Crystal; Symmetry; Method; Proportion of the phonon thermal conductivity due to interband tunnelling at 300 K in r2SCAN [%]; Lattice thermal conductivity anisotropy ratio κ_max/κ_min at 300 K (BTE, r2SCAN); Worst-direction phonon thermal conductivity kph at 300 K (Boltzmann transport, r2SCAN) [W m-1 K-1]; Mean phonon Γ/ω (r2SCAN, 300 K) [%]; Average lattice thermal conductivity at 300 K from the Boltzmann transport equation with r2SCAN [W m-1 K-1]
Mg3ZnO4; Pm-3m; Boltzmann equation in r2SCAN; 2.68; 1.00; 23.15; 1.5; 23.15